Simulation summary

crystal & space group & method & average electronic part of the relative permittivity & directionally averaged long-wavelength refractive index \\
\hline
CdMgSeS & P1, no. 1 & r2SCAN+D3(BJ) & 5.165 & 2.273 \\